At the r²SCAN with HSE06 band edges level, Ga on a lattice site in type-II clathrate Ge (Fd3̄m) (site 96g at 0.07 0.07 0.37, in the growth that favours it most) shows a formation energy at the VBM for charge state 0 of 0.99 eV and a formation energy at the VBM for charge state -1 of 1.25 eV.
According to r²SCAN+rVV10 with HSE06 band edges, a vacancy on the O sublattice in Ta₂Mo₂O₁₁ (R3̄m) (site 18h at 0.16 0.84 0.08, in the growth that favours it most) (remark: further charges may be stable) has a formation energy at the VBM for charge state +2 of -4.21 eV and a formation energy at the VBM for charge state +1 of -0.91 eV.
At the r²SCAN with HSE06 band edges level, a Zr-for-In substitution in ZnInGaO₄ (R3m) (in the growth that favours it most) (remark: further charges may be stable) shows a formation energy at the VBM for charge state +1 of -2.32 eV and a formation energy at the VBM for charge state 0 of 0.66 eV.
At the r²SCAN with HSE06 band edges level, a vacancy on the Ge sublattice in wurtzite-stannite Cu₂CdGeS₄ (Pmn2₁) (in the growth that favours it most) shows a formation energy at the VBM for charge state +2 of 2.78 eV, a formation energy at the VBM for charge state +1 of 3.01 eV, a formation energy at the VBM for charge state -1 of 3.93 eV, a formation energy at the VBM for charge state -2 of 5.17 eV, a formation energy at the VBM for charge state -3 of 6.97 eV and a formation energy at the VBM for charge state -4 of 9.13 eV.
At the r²SCAN+rVV10 with HSE06 band edges level, a vacancy on the P sublattice in Sr₂CaP₂ (Ibam) (in the growth that favours it most) shows a formation energy at the VBM for charge state +3 of -0.66 eV, a formation energy at the VBM for charge state +2 of -0.87 eV, a formation energy at the VBM for charge state +1 of -0.12 eV, a formation energy at the VBM for charge state 0 of 1.43 eV and a formation energy at the VBM for charge state -1 of 3.93 eV.
According to r²SCAN with HSE06 band edges, a Rh-on-Na antisite defect in NaRhZrO₄ (Imma) (in the growth that favours it most) (remark: further charges may be stable) has a formation energy at the VBM for charge state +1 of 0.51 eV, a formation energy at the VBM for charge state 0 of 2.10 eV, a formation energy at the VBM for charge state -1 of 4.08 eV, a formation energy at the VBM for charge state -2 of 6.26 eV, a formation energy at the VBM for charge state -3 of 8.89 eV and a formation energy at the VBM for charge state -4 of 11.38 eV.
At the r²SCAN with HSE06 band edges level, a C-for-N substitution in chalcopyrite BeGeN₂ (in equilibrium with the phases into which the crystal would decompose) shows a formation energy at the VBM for charge state +3 of 3.40 eV, a formation energy at the VBM for charge state +2 of 3.64 eV, a formation energy at the VBM for charge state +1 of 2.74 eV, a formation energy at the VBM for charge state 0 of 3.29 eV and a formation energy at the VBM for charge state -1 of 4.91 eV.
According to r²SCAN with HSE06 band edges, a vacancy on the Sr sublattice in Li₂SrGeS₄ (I4̄2m) (in the growth that favours it most) (remark: further charges may be stable) has a formation energy at the VBM for charge state 0 of 2.74 eV, a formation energy at the VBM for charge state -1 of 3.16 eV and a formation energy at the VBM for charge state -2 of 4.06 eV.